Calculated properties

P-4m2 InGaP2(001) [zincblende (100)] on P21/m HfSe3(001) | r2SCAN+rVV10 with HSE06 band edges | valence band offset (film relative to the substrate) 0.64 eV | conduction band offset (film relative to the substrate) 1.59 eV
trigonal Pd3P2S8(0001)/hexagonal InN(10-10) heterojunction | r2SCAN+rVV10 with HSE06 band edges | valence band offset (film relative to the substrate) -1.42 eV | conduction band offset (film relative to the substrate) 0.424 eV
hexagonal SrIn2P2(0001)/monoclinic HfZrO4(001) [ferroelectric hafnia (100)] heterojunction | r2SCAN+rVV10 with HSE06 band edges | valence band offset (film relative to the substrate) 3.89 eV | conduction band offset (film relative to the substrate) -0.82 eV
Fm-3m PbTe(100) on I4/mmm CaO2(001) | r2SCAN+rVV10 with HSE06 band edges | valence band offset (film relative to the substrate) 1.80 eV | conduction band offset (film relative to the substrate) -2.93 eV
cubic CsBr(110)/trigonal PtS2(0001) heterojunction | r2SCAN+rVV10 with HSE06 band edges | valence band offset (film relative to the substrate) -0.555 eV | conduction band offset (film relative to the substrate) 3.81 eV
orthorhombic MoO3(100)/cubic AlAs(110) heterojunction | r2SCAN+rVV10 with HSE06 band edges | valence band offset (film relative to the substrate) -2.83 eV | conduction band offset (film relative to the substrate) -1.61 eV
Fm-3m Cs2PbCl6(110) on F-43m ZnTe(110) | r2SCAN+rVV10 with HSE06 band edges | valence band offset (film relative to the substrate) -2.33 eV | conduction band offset (film relative to the substrate) -1.94 eV
P63/mmc MgMoN2(10-12) on Pbam PbZrO3(001) | r2SCAN+rVV10 with HSE06 band edges | valence band offset (film relative to the substrate) 2.39 eV | conduction band offset (film relative to the substrate) 0.14 eV
trigonal Tm2O2S(0001)/rhombohedral Al2O3(0001) heterojunction | r2SCAN+rVV10 with HSE06 band edges (remark: 4f levels left out) | valence band offset (film relative to the substrate) 3.06 eV | conduction band offset (film relative to the substrate) -1.00 eV
tetragonal InGaAs2(112) [zincblende (110)]/rhombohedral ZrCl2(0001) heterojunction | r2SCAN+rVV10 with HSE06 band edges | valence band offset (film relative to the substrate) -0.56 eV | conduction band offset (film relative to the substrate) -1.37 eV
cubic AlAs(100)/orthorhombic In4Se3(010) heterojunction | r2SCAN+rVV10 with HSE06 band edges | valence band offset (film relative to the substrate) -1.44 eV | conduction band offset (film relative to the substrate) -0.08 eV
cubic HfO2(110)/monoclinic ScAl3N4(010) [wurtzite (11-20)] heterojunction | r2SCAN+rVV10 with HSE06 band edges | valence band offset (film relative to the substrate) -1.13 eV | conduction band offset (film relative to the substrate) -0.74 eV